DFT results

Formula; Symmetry; Method; Remark; Result
Rb2PtO2; Immm; r2SCAN; -; bulk modulus 63 GPa
CaAuO2; C2/m; LDA; doubtful: it includes the strain energy of another functional's geometry; energy of formation -1.94 eV/atom